Within DFT (r2SCAN), MnNa6O4 (P6_3mc, #186) is found to have a calculated density of 2.89 g/cm³, a ΔE vs. competing phases of 34 meV per atom and a cohesive energy per atom of 3.39 eV/atom.
Within DFT (r2SCAN), Y2CoTi2N5 (C2/m) is found to have a calculated density of 4.91 g/cm³, a ΔE vs. competing phases of 164 meV per atom and a cohesive energy per atom of 6.06 eV/atom.
Ni6GeB2 (Immm, #71) was studied in DFT (r2SCAN), where its calculated density equals 8.53 g/cm³, its ΔE vs. competing phases equals 45 meV per atom, its cohesive energy per atom equals 5.15 eV/atom and its density of states at the Fermi level equals 0.55 per eV per atom.
SnBaTe2 (R-3m, #166) was studied in DFT (r2SCAN), where its calculated density equals 5.53 g/cm³, its ΔE vs. competing phases equals 71 meV per atom and its cohesive energy per atom equals 3.58 eV/atom.
In (Im-3m) was studied in DFT (r2SCAN) (remark: elastically unstable), where its calculated density equals 7.16 g/cm³. In experiments on In (A6, I4/mmm), the density is 7.31 g/cm³ (298 K).
Within DFT (r2SCAN), Sn3Pt4Tb6 (I4/mcm, #140) is found to have a calculated density of 11.03 g/cm³ and a density of states at the Fermi level of 0.66 per eV per atom.
AlB2-type Ga2Ba was studied in DFT (r2SCAN), where its calculated density equals 5.306 g/cm³, its average distance from each atom to its closest neighbor equals 2.901 angstrom, its a equals 4.401 angstrom, its length of lattice vector c equals 5.164 angstrom and its mean distance d_avg of the 10 nearest atoms from the Ga site equals 3.376 angstrom. Experimentally, Ga2Ba (P6/mmm) has a = 4.429, c = 5.076 Å (AlB2 type).
amorphous Si61Y39 oxynitride with 31% N was studied in r2SCAN+rVV10 (remark: a learned potential made the glass), where its mass density (ρ) equals 3.78 g/cm³.
amorphous ZrO2-HfO2-TiO2-Ta2O5 (molar ratio 43.8:26:26:4.2) was studied in r2SCAN+rVV10 (remark: a learned potential made the glass), where its mass density (ρ) equals 6.25 g/cm³.
amorphous Hf59Ta34Ge7 oxide was studied in r2SCAN+rVV10 (remark: a learned potential made the glass), where its mass density (ρ) equals 8.332 g/cm³, its modulus of elasticity equals 114 GPa, its average number of nearest neighbors per cation equals 6.02, its mean bond distance equals 2.050 angstrom and its energy of formation ΔEf equals -3.33 eV/atom.
hexagonal perovskite Ir2NiBa3O9 was studied in r2SCAN+U, where its calculated density equals 8.10 g/cm³.
Within hybrid DFT (HSE06), Cs2Mg2CuAgSe4 (C2/m) is found to have a calculated density of 4.382 g/cm³, an average distance from each atom to its closest neighbor of 2.690 angstrom, an a of 14.82 angstrom, a lattice constant b of 6.504 angstrom, a length of lattice vector c of 6.305 angstrom and a β (conventional cell) of 91.13 °.
Within DFT (r2SCAN), D022 titanium trialuminide (I4/mmm, #139) is found to have a calculated density of 3.42 g/cm³, a ΔE vs. competing phases of 9 meV per atom, a cohesive energy per atom of 4.30 eV/atom and a density of states at the Fermi level of 0.39 per eV per atom. Experimentally, TiAl3 (I4/mmm) has a density of 3.369 g/cm³ (D0_22).
amorphous HfO2-La2O3 (molar ratio 75.8:24.2) was studied in r2SCAN+rVV10 (remark: a learned potential made the glass), where its mass density (ρ) equals 8.050 g/cm³, its modulus of elasticity equals 107.655 GPa, its average number of nearest neighbors per cation equals 6.481, its mean bond distance equals 2.264 angstrom and its energy of formation ΔEf equals -3.755 eV/atom.
BeRe8Ca2B7 (Cm, #8) was studied in DFT (r2SCAN), where its calculated density equals 11.80 g/cm³, its cohesive energy per atom equals 6.50 eV/atom and its density of states at the Fermi level equals 0.366 per eV per atom.
Within r2SCAN+rVV10, ScSn6Te8 (R-3) is found to have a calculated density of 5.74 g/cm³, a ΔE vs. competing phases of 103 meV per atom, a cohesive energy per atom of 3.37 eV/atom and a density of states at the Fermi level of 0.42 per eV per atom.
iron(III) iodate (P6_3, #173) was studied in r2SCAN+U, where its calculated density equals 4.91 g/cm³ and its ΔE vs. competing phases equals -47 meV per atom. Experiment gives Fe(IO3)3 (phase not stated) a density of 4.8 g/cm³ (293 K).
Within r2SCAN+rVV10, amorphous Ti85Hf15 oxide (remark: a learned potential made the glass) is found to have a mass density (ρ) of 4.767 g/cm³, a modulus of elasticity of 122.628 GPa, an average number of nearest neighbors per cation of 5.712, a mean bond distance of 1.968 angstrom and an energy of formation ΔEf of -3.363 eV/atom.
Within DFT-PBEsol, AlOsRuZr (F-43m, #216) is found to have a calculated density of 11.16 g/cm³, an average distance from each atom to its closest neighbor of 2.705 angstrom, an a of 6.247 angstrom and a mean distance d_avg of the 8 nearest atoms from the Os site of 2.705 angstrom.
Within DFT-PBEsol, Na3K3As2PH3 (R3, #146) is found to have a calculated density of 2.188 g/cm³, an average distance from each atom to its closest neighbor of 2.219 angstrom, an a of 8.724 angstrom, a length of lattice vector c of 12.79 angstrom, a mean shortest distance from P to any other atom of 1.460 angstrom and a mean shortest distance from As to any other atom of 1.569 angstrom.
Within r2SCAN+rVV10, amorphous As45Ge20Se35 (remark: a learned potential made the glass) is found to have a mass density (ρ) of 4.624 g/cm³, a modulus of elasticity of 24.1 GPa, a mean coordination of 2.84, a mean bond distance of 2.450 angstrom and an energy of formation ΔEf of -0.0285 eV/atom.
Within DFT (r2SCAN), Cu2GeTe2Se (Cmc21) is found to have a calculated density of 5.91 g/cm³, a ΔE vs. competing phases of 46 meV per atom and a cohesive energy per atom of 3.27 eV/atom.
Within DFT (r2SCAN), bismuth scandate (Pcca, #54) is found to have a calculated density of 6.63 g/cm³.
SnCd4HgCs2Se8 (C2/c, #15) was studied in r2SCAN+rVV10, where its calculated density equals 5.40 g/cm³, its ΔE vs. competing phases equals -2 meV per atom and its cohesive energy per atom equals 2.86 eV/atom.
Within DFT-PBEsol, AuFeY2 (P4/mmm, #123) is found to have a calculated density of 8.819 g/cm³, an average distance from each atom to its closest neighbor of 2.938 angstrom, an a of 3.406 angstrom, a length of lattice vector c of 6.989 angstrom and an Au–neighbour distance averaged over the 14 closest atoms of 3.219 angstrom.
amorphous Te57As25Se18 was studied in r2SCAN+rVV10 (remark: a learned potential made the glass), where its mass density (ρ) equals 5.30 g/cm³.
MgAl3ZrN5 (R3m) was studied in DFT (r2SCAN), where its calculated density equals 4.04 g/cm³, its ΔE vs. competing phases equals 74 meV per atom and its cohesive energy per atom equals 5.76 eV/atom.
Within DFT (r2SCAN), ZnBeSi2As4 (I-4, #82) is found to have a calculated density of 4.43 g/cm³, a ΔE vs. competing phases of 10 meV per atom and a cohesive energy per atom of 3.54 eV/atom.
AgPF4 (P4/mmm, #123) was studied in DFT (r2SCAN), where its calculated density equals 4.784 g/cm³, its average distance from each atom to its closest neighbor equals 2.202 angstrom, its a equals 3.559 angstrom, its length of lattice vector c equals 5.889 angstrom and its mean distance d_avg of the 8 nearest atoms from the P site equals 2.144 angstrom.
Within DFT (r2SCAN), Cr3Ni3Pd (P63/mmc) is found to have a calculated density of 8.30 g/cm³, a ΔE vs. competing phases of 98 meV per atom, a cohesive energy per atom of 4.02 eV/atom and a density of states at the Fermi level of 1.18 per eV per atom.
amorphous GeO2-Nb2O5-Bi2O3 (molar ratio 85.7:10.3:4) was studied in r2SCAN+rVV10 (remark: a learned potential made the glass; the cells have voids), where its mass density (ρ) equals 3.99 g/cm³.
Within r2SCAN+rVV10, Sr6AsP2 (Pnnm, #58) is found to have a calculated density of 3.10 g/cm³.